HSE06 (with r2SCAN's spin-orbit coupling added) predicts that perovskite BiInO3 (space group Pna21, #33) (gap: HSE06, wavelength: 589, thickness: 500) has a calculated band gap in the presence of spin-orbit coupling of 3.77 eV and a calculated difference between the minimum direct and fundamental band gaps including spin–orbit coupling of 0.09 eV.